At the r2SCAN+rVV10 level, K$_{3}$ZrS$_{3}$ (No. 12) shows a d$_{NN}$(Zr–S) of 2.42 Å and a d$_{NN}$(K–S) of 2.97 Å.
At the r2SCAN+SOC level, MnFe3P2 (Pmc21) shows a total spin magnetisation (μ₀M_spin) of 1.22 T.
At the DFT (r2SCAN) level, η-Mn$_{3}$N$_{2}$(001) (top layer MnN, then Mn) shows a shift of the outer N atoms toward the vacuum, relative to the slab midplane of -0.01 Å and a shift of the outer Mn atoms toward the vacuum, relative to the slab midplane of -0.10 Å.
According to DFT (r2SCAN), Mg$_{3}$Pd (No. 63) has an imaginary dielectric function ε$_{2}$ (interband only) at 3 eV of 3.5 and an imaginary dielectric function ε$_{2}$ (interband only) at 5 eV of 2.3.
At the BEEF-vdW level, ScGa3Se4Te2 (C2) shows an E$_{form}$ of -0.51 eV/atom.
At the DFT (r2SCAN) level, sphalerite (ZnS) shows a maximum polar LO phonon wavenumber of 342 1/cm. In the lab, ZnS (F-43m) shows a zone-centre LO phonon of 350 cm⁻¹ (zincblende, 298 K, Raman scattering).
According to r2SCAN+rVV10, Ge$_{2}$AsTe$_{6}$(30$\bar{1}$) (No. 15) has a WF of 4.69 eV.
At the DFT (r2SCAN) level, FeSi$_{4}$P$_{4}$ (No. 1) (T/K = 600) shows an ω at 50% κ$_{ph}$ accumulation (100 nm grains) of 137 1/cm and an ω at 90% κ$_{ph}$ accumulation (100 nm grains) of 235 1/cm.
At the r2SCAN+rVV10 level, RbK₂Sn₂Cl₇ (No. 44) shows a DOS effective mass m$_{d}$* of the conduction band of 1.7 mₑ, a N$_{C}$ (300 K) of 5.6e+19 per cm³, a splitting between the lowest and second-lowest conduction bands of 0.27 eV, a hole effective mass m$_{h}$* of 0.76 mₑ, a hole density-of-states effective mass of 1.7 mₑ and a valence band effective density of states N$_{v}$ at room temperature of 5.8e+19 per cm³.
According to r2SCAN+rVV10, I-42d ZnSnP2(100) on P-4m2 AlGaAs2(001) [zincblende (100)], fit 2 (remark: not checked against measurements) has an E$_{v}$(film) - E$_{v}$(substrate) of -0.01 eV and an E$_{c}$(film) - E$_{c}$(substrate) of -0.09 eV.
At the DFT (r2SCAN) level, Na$_{4}$Zr$_{5}$O$_{12}$ (No. 164) shows a n(Zr 4d) per atom summed over filled states of 1.8, a DOS-weighted average of E − E$_{VBM}$ over occupied Zr 4d states of -3.11 eV, a n(O 2p) per atom summed over filled states of 5.0 and a DOS-weighted average of E − E$_{VBM}$ over occupied O 2p states of -2.10 eV.
At the r2SCAN+SOC level, C$_{24}$H$_{22}$Br$_{6}$N$_{4}$O$_{2}$Pt (No. 2) shows a spin splitting ΔE$_{VB}$ of 0.00 meV, a spin-splitting coefficient α$_{VB}$ of 0.00 eV Å, a spin splitting of the conduction band of 0.00 meV and a conduction-band spin-splitting coefficient α of 0.00 eV Å.
According to DFT (r2SCAN), Rb$_{2}$HgBrCl$_{3}$ (No. 71) has a non-SOC r2SCAN band gap of 1.52 eV.
At the DFT-PBEsol level, Co$_{2}$VSi$_{2}$ (No. 139) shows a C$_{33}$ of 371.0 GPa, a C$_{44}$ of 61.88 GPa, a polycrystalline Poisson's ratio ν (Hill average) of 0.324, a polycrystalline P-wave velocity of 7.113 km s⁻¹, a transverse elastic wave velocity in the polycrystal of 3.629 km s⁻¹ and a Debye temperature from elastic constants of 528.1 K.
At the r2SCAN+rVV10 level, amorphous Ge24Se54Te22 (remark: a learned potential made the glass) shows a harmonic specific heat at 500 K of 0.278 kJ/(kg K) and a harmonic specific heat at 600 K of 0.279 kJ/(kg K).
According to r2SCAN+U, CoAs$_{2}$O$_{6}$ (No. 162) has a main component V$_{zz}$ of the EFG tensor at Co of 9.18 ×10²¹ V/m², a η$_{Q}$(Co) of 0.00, a magnitude of C$_{Q}$(Co) of 93.2 MHz, a highest Co NQR frequency of 20.0 MHz, a main component V$_{zz}$ of the EFG tensor at As of 2.07 ×10²¹ V/m² and a η$_{Q}$(As) of 0.00.